Formula & Space group & Theory & Remark & Result \\
\hline
rhombohedral CoGa$_2$TiO$_6$ & R3 & r2SCAN+U & - & √⟨u_c²⟩ of Co at 298 K 0.077 Å; u$_{rms}$ of Co perpendicular to c at 298 K 0.063 Å; √⟨u_c²⟩ of Ga at 298 K 0.070 Å; u$_{rms}$ of Ga perpendicular to c at 298 K 0.064 Å; √⟨u_c²⟩ of Ti at 298 K 0.064 Å; u$_{rms}$ of Ti perpendicular to c at 298 K 0.062 Å \\
triclinic Sr$_2$B$_2$S$_5$ & P1 & DFT (r2SCAN) & signs depend on the cell's orientation & second-order nonlinear coefficient d$_{16}$ -1.82 pm/V; second-order nonlinear coefficient d$_{31}$ -1.74 pm/V; second-order nonlinear coefficient d$_{14}$ -0.92 pm/V; second-order nonlinear coefficient d$_{11}$ -0.86 pm/V \\